First-principles data

We ran DFT (r2SCAN) on orthorhombic Zr₂TiO₆ [Pbcn, #60] and found that its total magnetization per formula unit is 0.00 Bohr magnetons.
When cubic Ce₂CoZrO₆ [Fm3̄m, #225] is calculated with DFT (PBE) (remark: another spin order may be lower), the total magnetization per formula unit is 3.0 Bohr magnetons.
We ran DFT (r2SCAN) on monoclinic Sc₃Bi₂Te [C2/m, #12] and found that its total magnetization per formula unit is 0.00 Bohr magnetons.
We ran r2SCAN+rVV10 on orthorhombic ZrTeI [Pmmn, #59] and found that its total magnetization per formula unit is 0.00 Bohr magnetons.
We ran PBEsol+SOC on monoclinic HoH₂O₂Cl [P2₁/m, #11] (remark: other calculations of this phase find no net moment) and found that its total magnetization per formula unit is 3.88 Bohr magnetons.
We ran DFT (r2SCAN) on Cu31Zn6Ga14 [R3m] and found that its total magnetization per formula unit is 0.00 Bohr magnetons.
When cubic HoMn₂ [Fd3̄m, #227] is calculated with LDA (VWN) (remark: doubtful; another spin order may be lower), the total magnetization per formula unit is 3.13 Bohr magnetons.
When spinel CuCr₂Se₄ is calculated with DFT (r2SCAN), the total magnetization per formula unit is 5.26 Bohr magnetons.
When Li6MgH8 [Fm-3m] is calculated with DFT (r2SCAN), the total magnetization per formula unit is 0.00 Bohr magnetons.
When tetragonal BaLa₂Se₄ [I4̄2d, #122] is calculated with r2SCAN+rVV10, the total magnetization per formula unit is 0.00 Bohr magnetons.
When trigonal Li₅Zn₄ [P3̄m1, #164] is calculated with DFT (r2SCAN), the total magnetization per formula unit is 0.00 Bohr magnetons.
When monoclinic Li₄MnF₈ [P2, #3] is calculated with PBE+U, the total magnetization per formula unit is 3.00 Bohr magnetons.